Calculated properties

When the LaZn₅/SiGe(100) interface is calculated with r2SCAN with HSE06 band edges (remark: this method failed its lab check), the electron injection barrier is 0.48 eV and the hole injection barrier is 0.56 eV.
We ran r2SCAN+rVV10 with HSE06 band edges on MgCu₂(110) on top of BaSnO₃(110) (remark: this method failed a lab check: a barrier's change between two metals on one substrate) and found that its electron injection barrier is -0.395 eV and its hole injection barrier is 2.98 eV.
We ran r2SCAN+rVV10 with HSE06 band edges on the 1L GaS/Pd(110) interface (remark: this method failed a lab check: a barrier's change between two contacts, against spectra) and found that its electron injection barrier is 1.13 eV and its hole injection barrier is 2.15 eV.
When the interface between a-Al₀.₈Ta₀.₂O₁.₇ and 1L WS₂ is calculated with r2SCAN with hybrid band edges (remark: a learned potential made the glass; this method failed its lab check), the CBO (Al₀.₈Ta₀.₂O₁.₇ relative to WS₂) is 1.822 eV and the VBO (WS₂ relative to Al₀.₈Ta₀.₂O₁.₇) is 3.184 eV.
We ran r2SCAN with HSE06 band edges on the Fe₃Si/SiGe(100) interface and found that its electron injection barrier is 0.90 eV and its hole injection barrier is 0.13 eV.
When TaB₂(101̄2) on top of Ba₂In₂O₅(100) is calculated with r2SCAN+rVV10 with HSE06 band edges (remark: this method failed a lab check: a barrier's change between two metals on one substrate), the electron injection barrier is -0.64 eV and the hole injection barrier is 2.82 eV.
When the 1L GaTe/Sb(0001) interface is calculated with r2SCAN+rVV10 with HSE06 band edges (remark: this method failed a lab check: a barrier's change between two contacts, against spectra), the electron injection barrier is 0.442 eV and the hole injection barrier is 1.68 eV.
We ran r2SCAN+rVV10 with HSE06 band edges on NbGa₃(001) on top of MgGeAs₂(001) (remark: this method failed a lab check: a barrier's change between two metals on one substrate) and found that its electron injection barrier is 1.07 eV and its hole injection barrier is 0.44 eV.
When ScAl₃(100) on top of AgAlS₂(101) is calculated with r2SCAN+rVV10 with HSE06 band edges (remark: this method failed a lab check: a barrier's change between two metals on one substrate), the electron injection barrier is 1.34 eV and the hole injection barrier is 1.86 eV.
We ran r2SCAN with hybrid band edges on amorphous Be0.6Ta0.4O1.6 on 4H-SiC (remark: a learned potential made the glass; this method failed a lab check: barrier for electrons) and found that its CBO (Be₀.₆Ta₀.₄O₁.₆ relative to 4H-SiC) is 0.397 eV.
When the 1L HfSe₂/Ga(010) interface is calculated with r2SCAN+rVV10 with HSE06 band edges (remark: this method failed a lab check: a barrier's change between two contacts, against spectra), the electron injection barrier is 0.219 eV and the hole injection barrier is 0.917 eV.
We ran r2SCAN with HSE06 band edges on the Mo₈P₅/SiGe(100) interface (remark: this method failed its lab check) and found that its electron injection barrier is 0.84 eV and its hole injection barrier is 0.20 eV.
We ran r2SCAN+rVV10 with HSE06 band edges on Rh(111) bonded to corundum-type Ga₂O₃(011̄2) and found that its electron injection barrier is 1.72 eV.
When the interface between a-La₀.₈Ti₀.₂O₁.₃₇N₀.₁₅ and 4H-SiC is calculated with r2SCAN with hybrid band edges (remark: a learned potential made the glass; this method failed a lab check: barrier for electrons), the CBO (La₀.₈Ti₀.₂O₁.₃₇N₀.₁₅ relative to 4H-SiC) is 0.059 eV.
When Re(0001) bonded to β-silicon nitride-type Si₃N₄(101̄0) is calculated with r2SCAN+rVV10 with HSE06 band edges, the electron injection barrier is 3.49 eV.
When TaO₂(100) on top of PtO₂(100) is calculated with r2SCAN+rVV10 with HSE06 band edges (remark: this method failed a lab check: a barrier's change between two metals on one substrate), the electron injection barrier is 0.92 eV and the hole injection barrier is 1.19 eV.
When amorphous Lu0.8Si0.2O1.6 on 4H-SiC is calculated with r2SCAN with hybrid band edges (remark: a learned potential made the glass; this method failed a lab check: barrier for electrons), the CBO (Lu₀.₈Si₀.₂O₁.₆ relative to 4H-SiC) is 0.593 eV.
We ran r2SCAN+rVV10 with HSE06 band edges on Pd(001) on GeO2(101) (rutile structure) and found that its electron injection barrier is 1.05 eV.
When the 1L InSe/Y(0001) interface is calculated with r2SCAN+rVV10 with HSE06 band edges (remark: the sheet didn't stay whole; this method failed a lab check: a barrier's change between two contacts, against spectra), the electron injection barrier is 0.880 eV and the hole injection barrier is 1.53 eV.
We ran r2SCAN with HSE06 band edges on the MoIr/GaN(0001̄) interface (remark: this method failed its lab check) and found that its electron injection barrier is 0.61 eV and its hole injection barrier is 2.54 eV.
When Ti₅Si₃(101̄0) on top of Ca₂Nb₂O₇(110) is calculated with r2SCAN+rVV10 with HSE06 band edges (remark: this method failed a lab check: a barrier's change between two metals on one substrate), the electron injection barrier is 0.31 eV and the hole injection barrier is 2.62 eV.
When Ti(0001) bonded to La₂O₃(0001) is calculated with r2SCAN+rVV10 with HSE06 band edges, the electron injection barrier is 0.939 eV.
When Na(110) on top of ZnSe(110) is calculated with r2SCAN+rVV10 with HSE06 band edges (remark: this method failed a lab check: a barrier's change between two metals on one substrate), the electron injection barrier is 0.306 eV and the hole injection barrier is 2.04 eV.
We ran r2SCAN+rVV10 with HSE06 band edges on the 1L MoSi₂N₄/Ti(101̄1) interface (remark: this method failed a lab check: a barrier's change between two contacts, against spectra) and found that its electron injection barrier is -0.0347 eV and its hole injection barrier is 2.41 eV.
When ZrSi₂(010) on top of HfO₂(010) [Pbca] is calculated with r2SCAN+rVV10 with HSE06 band edges (remark: this method failed a lab check: a barrier's change between two metals on one substrate), the electron injection barrier is 1.49 eV and the hole injection barrier is 4.52 eV.
We ran r2SCAN with HSE06 band edges on the Gd₅Si₃/Si(100) interface (remark: 4f levels left out) and found that its electron injection barrier is 0.158 eV and its hole injection barrier is 0.961 eV.
We ran r2SCAN+rVV10 with HSE06 band edges on W(110) bonded to ThO₂(111) and found that its electron injection barrier is 2.00 eV.
We ran r2SCAN with HSE06 band edges on HfW2 on Si(001) (remark: this method failed its lab check) and found that its electron injection barrier is 0.30 eV and its hole injection barrier is 0.82 eV.
When the Gd/GaAs(100) interface is calculated with r2SCAN with HSE06 band edges (remark: this method failed a lab check: a barrier's change between two contacts on one III–V crystal; this method failed a lab check: a barrier's change between two nitrides or other such compounds on Si or Ge; 4f levels left out), the electron injection barrier is 0.183 eV and the hole injection barrier is 1.04 eV. Experimentally, Gd on GaAs has a Schottky barrier for electrons of 0.75 eV (film, 1e+16 carriers per cm³, MOCVD-grown GaAs, metal deposited in UHV, I-V).
When TiN(001) bonded to CaZrO₃(001) is calculated with r2SCAN+rVV10 with HSE06 band edges, the electron injection barrier is 1.15 eV.
When Ti₄O₅(100) on top of tetragonal PbTiO₃(100) is calculated with r2SCAN+rVV10 with HSE06 band edges (remark: this method failed a lab check: a barrier's change between two metals on one substrate), the electron injection barrier is 0.194 eV and the hole injection barrier is 2.66 eV.
We ran r2SCAN+rVV10 with HSE06 band edges on SrMg(110) on top of CaMg₂Sb₂(0001) (remark: this method failed a lab check: a barrier's change between two metals on one substrate) and found that its electron injection barrier is 0.13 eV and its hole injection barrier is 1.05 eV.